DFT-PBEsol gives ordered CdTe0.5S0.5 in Cm a mean distance from S to its 4 nearest neighbours of 2.571 Å and a mean distance from Te to its 4 nearest neighbours of 2.777 Å.